First-principles data

* CsAgAsSe₃ [C2/m]: r2SCAN+rVV10 shortest As–Se bond length 2.28 angstrom, shortest Ag–Se bond length 2.48 angstrom, shortest Cs–Se bond length 3.66 angstrom
* Y₄CBi₂ [I4/mmm]: r2SCAN+rVV10 shortest Y–C bond length 2.41 angstrom, shortest Y–Bi bond length 3.20 angstrom
* Rh₆Zn₅As [Immm]: r²SCAN shortest Rh–As bond length 2.50 angstrom, shortest Rh–Zn bond length 2.55 angstrom
* Fe₅Pt₄Au [P4/mmm]: r²SCAN shortest Fe–Pt bond length 2.67 angstrom, shortest Au–Au distance 2.74 angstrom
* Sr2ZnCoO2Se2 [P3m1]: r²SCAN shortest Co–O bond length 1.85 angstrom, shortest Zn–O bond length 1.88 angstrom, shortest Sr–O bond length 2.42 angstrom, shortest Co–Se bond length 2.46 angstrom, shortest Zn–Se bond length 2.51 angstrom
* Sc2HBr3 [C2/m]: r2SCAN+rVV10 shortest Sc–H bond length 2.04 angstrom, shortest Sc–Br bond length 2.64 angstrom
* Ca₂RuSbO₆ [P2₁/c]: r²SCAN shortest Sb–O bond length 1.98 angstrom, shortest Ru–O bond length 2.04 angstrom, shortest Ca–O bond length 2.31 angstrom
* BaGa₂Si₂O₈ [P2₁/c]: r²SCAN shortest Si–O bond length 1.61 angstrom, shortest Ga–O bond length 1.80 angstrom, shortest Ba–O bond length 2.73 angstrom
* BaSr₂Sc₂O₆ [I4/mmm]: r²SCAN shortest Sc–O bond length 1.93 angstrom, shortest Sr–O bond length 2.41 angstrom, shortest Ba–O bond length 2.76 angstrom
* Cs₂TeS₂ [Cmc2₁]: r2SCAN+rVV10 shortest Te–S bond length 2.42 angstrom, shortest Cs–S bond length 3.50 angstrom
* C₂O₂Cl₄ [P2₁/c]: r2SCAN+rVV10 shortest C–O bond length 1.19 angstrom, shortest C–Cl bond length 1.73 angstrom
* La₂H₂ICl₃ [P3m1]: r2SCAN+rVV10 shortest La–H bond length 2.36 angstrom, shortest La–Cl bond length 2.93 angstrom, shortest H–I bond length 3.22 angstrom